Simulation summary

Within r2SCAN+rVV10, tetragonal AuCsSe₂ [P4/mbm] is found to have a conduction-band effective mass of 0.60 m_e. The (001) surface plane of monoclinic NbO₂ [P2₁/c] (10.1 Å thick) was studied in r2SCAN+rVV10, where its surface ionization energy equals 4.80 eV. Within DFT-LDA, rhombohedral AlB₄N₄P [R3m] is found to have a DOS within ~0.2 eV of EF of 0.028 states/eV per atom. orthorhombic SnZn₅Zr₆ [Immm] was studied in r2SCAN meta-GGA, where its average Bader charge of Zr equals 1.00 e, its average Bader charge of Zn equals -0.95 e and its average Bader charge of Sn equals -1.27 e. tetragonal RhNiBaSb₂ [I4̄m2] was studied in r2SCAN meta-GGA, where its color coordinate L* equals 70, its color coordinate a* equals 0.00, its colour coordinate b* equals 7 and its chroma C* equals 7. Within r2SCAN meta-GGA, orthorhombic Li₈Sb₂S [Immm] is found to have an EFG tensor eigenvalue Vzz for Sb of -5.47 ×10²¹ V/m², a Sb quadrupolar asymmetry parameter ηQ of 0.02, a Sb NQCC (absolute value) of 71.8 MHz, a Sb NQR frequency ν_NQR (highest line) of 21.5 MHz, an EFG tensor eigenvalue Vzz for S of 2.81 ×10²¹ V/m² and a S quadrupolar asymmetry parameter ηQ of 0.30. tetragonal Pt₃HfY₂Si₄ [P4̄m2] was studied in r2SCAN meta-GGA, where its absorptive part of the interband relative permittivity at 3 eV equals 12 and its absorptive part of the interband relative permittivity at 5 eV equals 8.2. A neutral Co vacancy in orthorhombic CoP (Co-rich) was studied in r2SCAN meta-GGA, where its formation energy equals 1.39 eV. Within r2SCAN+U, monoclinic TiCoBa₂O₆ [C2/m] is found to have a 44 component of the elastic stiffness tensor in Voigt notation of 24.4 GPa, a 55 component of the elastic stiffness tensor in Voigt notation of 45.9 GPa, a 66 component of the elastic stiffness tensor in Voigt notation of 61.2 GPa, a 15 component of the elastic stiffness tensor in Voigt notation of 7.0 GPa, a 25 component of the elastic stiffness tensor in Voigt notation of 4.7 GPa and a 35 component of the elastic stiffness tensor in Voigt notation of 8.0 GPa. Within r2SCAN meta-GGA, Nb2Ru3In [P4/mmm] is found to have a plasma frequency ωp of 3.17 eV, an RMS Fermi velocity of 3.11 ×10⁵ m/s, a ρ0λ product of 17.0 ×10⁻¹⁶ Ω m², a ħω_p,min of 0.65 eV, a maximum plasma frequency of 3.86 eV and a figure of merit ρλ along the optimal transport axis of 11.6 ×10⁻¹⁶ Ω m². a ZnGeP₂(110)/AgGaS₂(110) junction was studied in r2SCAN+rVV10 (remark: this method missed its lab check), where its ΔEv (ZnGeP₂ relative to AgGaS₂) equals 0.58 eV and its ΔEc (ZnGeP₂ relative to AgGaS₂) equals 0.40 eV. Within r2SCAN+rVV10, monoclinic LaOHBr₂ [P2₁/m] is found to have a formation energy of -2.24 eV per atom.